Computed values

Formula	Symmetry	Theory	Result
HfPt2Al	Fm-3m	hybrid DFT (HSE06)	conventional cell volume (Z = 4) 264.8 Å³
Al2Hf2O7	C2/m	hybrid DFT (HSE06)	volume of the conventional unit cell 273.1 Å³; number of formula units Z 2